Computed values

Within r2SCAN+rVV10 shifted to the HSE06 gap, K2NiSe2 in Immm is found to have an index of refraction along a at a wavelength of 589 nm of 2.76, a refractive index n_b at 589 nm of 2.36 and a refractive index along the c axis at 589 nm of 2.00.
Within OFR2, hexagonal Laves phase zirconium dialuminide is found to have a magnetic polarization J of 0.00 T and a magnitude of the spin polarisation of the Fermi-level density of states of 0.00 %.
Within DFT-LDA, orthorhombic SiH3Cl (monochlorosilane) in Cmc21 (remark: doubtful: it includes the strain energy of another functional's geometry) is found to have an enthalpy of formation of -0.38 eV per atom.
Interstitial Ca in Ca3TeO6 in P21/c was studied in r2SCAN with HSE06 band edges (remark: further charges may be stable), where its full width at half maximum of the emission band at 300 K for hole capture at charge 0 equals 0.71 eV.